Simulation summary

Calculations on GaAlPSb (space group Cm) with DFT (r2SCAN) yield a unit cell volume of 391.4 Å³ and a number of formula units Z of 4.
Calculations on GaGe3Y4 (space group Pmm2) with DFT (r2SCAN) yield a cell volume (8 atoms) of 183.8 Å³ and a volume per atom of 22.98 Å³.
Calculations on Na2NiSr6 (space group Fm-3m) with DFT (r2SCAN) yield a unit cell volume (Z = 4) of 1687 Å³ and a volume per atom of 46.85 Å³.
Calculations on V3Zr (space group Fm-3m) with DFT (PBEsol) yield a volume of the unit cell of 239.8 Å³ and a number of atoms in the cell of 16.
Calculations on Co2Pd3Fe (space group Pmm2) with DFT (PBEsol) yield a unit cell volume of 77.56 Å³ and a number of formula units Z of 1.
Calculations on Ag2PdO2 (space group Immm) with DFT (r2SCAN) yield a cell volume V of 136.4 Å³, a number of formula units Z of 2 and a volume per atom of 13.64 Å³.
With DFT (r2SCAN), we obtain for BaCuFTe (space group P4/nmm) a unit cell volume of 184.1 Å³ and a number of atoms in the cell of 8.
With SevenNet-l3i5 (machine-learned potential), we obtain for LiPd2Sn (space group Fm-3m) a unit-cell volume (16 atoms) of 257.2 Å³ and a volume per atom of 16.07 Å³.
Calculations on Al2AsIn2N3 (space group R3m) with DFT (r2SCAN) yield a cell volume (hexagonal axes) of 378.1 Å³ and a number of atoms in the cell of 24.
With r²SCAN-L, we obtain for Al3As3BiGa (space group R3m) a unit cell volume (hexagonal axes) of 600.2 Å³ and a number of atoms in the cell of 24.
With DFT (r2SCAN), we obtain for As3C3Ta4Zr2 (space group C2/c) a unit-cell volume of 711.8 Å³, a number of formula units Z of 4 and a volume per atom of 14.83 Å³.
With SevenNet-0 (machine-learned potential), we obtain for ordered Mg0.75Cd0.25O (space group Cmmm) a unit cell volume of 172.1 Å³ and a number of atoms in the cell of 16.